Calculated properties

Q: What does PW91 give for t-ZrO2?
A: The unit cell volume is 68.48 Å³ and the number of formula units Z is 2.

Task: estimate the r2SCAN+rVV10 result for GeTa2O7 (space group Cm, monoclinic).
Answer: unit cell volume (60 atoms) 776.4 Å³

Task: estimate the GFN1-xTB (tight binding) result for Ge5Si (space group Imm2, orthorhombic).
Answer: unit cell volume (Z = 2) 287.3 Å³ and volume per atom 23.94 Å³

Q: What does r2SCAN+rVV10 give for Rh2GeS5 (space group P-1, triclinic)?
A: The unit cell volume (16 atoms) is 294.6 Å³.